Computed values

compound, space group, functional, remark, result
WIn2N4, P31, r²SCAN, -, volume of the conventional unit cell (Z = 6) 685.0 Å³
GaPdNb6, P-3, MACE-MPA-0 (machine-learned potential), -, conventional cell volume (Z = 3) 419.9 Å³
Zn2PAt, I-42d, GGA-PBEsol, -, unit cell volume 416.1 Å³; number of atoms in the cell 16; volume per atom 26.01 Å³
Ca2Tl2O5, Cmcm, r²SCAN, -, unit-cell volume (Z = 4) 504.0 Å³; volume per atom 14.00 Å³
Al2AsP, P-4m2, r²SCAN, -, conventional cell volume (4 atoms) 86.72 Å³
In2CuPtTi2, P-6m2, GGA-PBEsol, -, unit-cell volume (Z = 1) 99.85 Å³; volume per atom 16.64 Å³
AlSi2As, R3m, r²SCAN, -, "volume of the conventional unit cell (hexagonal axes, 12 atoms) 260.0 Å³; volume per atom 21.67 Å³"
TiRu2Si, Fm-3m, TM, -, unit cell volume (Z = 4) 211.4 Å³
Hf2La2N7, C2/m, r²SCAN, -, unit cell volume 321.6 Å³; number of atoms in the cell 22
Na2NiPd2Se4, Fmmm, MACE-MPA-0 (machine-learned potential), doubtful: it relaxed to a cell whose proportions differ from the given one's by over 8%, unit cell volume 805.3 Å³; number of atoms in the cell 36
Ir2ScSi2, I4/mmm, r²SCAN, -, conventional cell volume (Z = 2) 156.1 Å³
WHf2SSe5, P3m1, rVV10, -, unit cell volume 213.3 Å³; number of formula units Z 1